Calculated properties

[DFT-r2SCAN] Ca3Pt4Ga7 [C2/m]: optical reflectivity R at 450 nm = 58 %, optical reflectivity R at 550 nm = 64 %, optical reflectivity R at 633 nm = 66 %, optical reflectivity R at 650 nm = 66 %
[r2SCAN+rVV10] rhombohedral Bi₂Se₄Sn [#166]: net magnetic moment μ = 0.0 μB/atom
[DFT-r2SCAN] tetragonal Al₄InRhSc [#123]: ρ_calc = 4.951 g cm⁻³, ⟨dNN⟩ = 2.649 Å, cell parameter a = 4.268 Å, c-axis lattice parameter = 6.822 Å, average In-site bond length (12 nearest neighbors) = 2.991 Å
[DFT-HSE06] triclinic F₄I₂Pu [#2]: computed E_gap = 0.0 eV
[DFT-r2SCAN] hexagonal C₃IrN₃Ra₃ [#176]: volume per atom = 23 Å³/atom
[r2SCAN+rVV10] monoclinic B₄Cl₄ILa₄ [#12]: volume per atom = 23 Å³/atom
[PET-OMAD-S (machine-learned potential)] orthorhombic CuIrRhTi [#47]: volume per atom = 13 Å³/atom
[r2SCAN+rVV10] hexagonal CdS(101̄0) deposited on InN(0001)A: work of interfacial separation = 1.11 J/m2, smallest cross-interface atomic separation = 1.69 Å
[GAM] tetragonal SnV₂ [#139], -2% biaxial strain in the (100) plane (remark: without LO-TO splitting): highest optical phonon frequency at Γ = 307 cm-1
[DFT (LDA)] alpha-tantalum hemicarbide [#164]: cell parameter a = 3.076 Å, c-axis lattice parameter = 4.891 Å [measured: a = 3.097, c = 4.94 Å]
[r2SCAN+rVV10 with HSE06 band edges] monolayer GeS stacked on monolayer SnS: CBO (top layer − the bottom layer) = -0.0964 eV
[PET-MAD-S 1.6 (machine-learned potential)] tetragonal ordered Ga₀.₂Al₀.₈Sb [#82]: bulk modulus = 51 GPa